Q: What does r2SCAN+U give for CuMgFeO3 (space group Cc)?
A: The site magnetic moment (max.) is 3.69 μB and the magnetic polarization J is 0.00 T.

Task: estimate the r²SCAN result for CeCoB4 (space group I4/mmm).
Answer: site magnetic moment (max.) 0.27 μB, magnetic polarization J 0.08 T, abs((N_↑ − N_↓)/(N_↑ + N_↓)) at E_F 41 % and energy advantage of parallel spin alignment over the best alternative arrangement 4 meV per magnetic atom

Q: What does r2SCAN+rVV10 give for Cr4Sb2P3 (space group Pmn21) (remark: the magnetic order is undecided)?
A: The site magnetic moment (max.) is 3.19 μB, the abs((N_↑ − N_↓)/(N_↑ + N_↓)) at E_F is 27 % and the energy advantage of parallel spin alignment over the best alternative arrangement is -52 meV per magnetic atom.

Task: estimate the r²SCAN result for Be2Mn2Al3Rh5Se16 (space group P2).
Answer: site magnetic moment (max.) 4.15 μB, magnetic polarization J 0.00 T and energy advantage of parallel spin alignment over the best alternative arrangement -30 meV per magnetic atom